DFT results

BaGa2Al2 (P4/nmm) | DFT (r2SCAN) | Fermi-level DOS projected onto Ba 5d orbitals (per eV per Ba atom): 0.17 | Fermi-level DOS projected onto Ga 4s orbitals (per eV per Ga atom): 0.027 | Fermi-level DOS projected onto Ga 4p orbitals (per eV per Ga atom): 0.18 | Fermi-level DOS projected onto Al 3p orbitals (per eV per Al atom): 0.14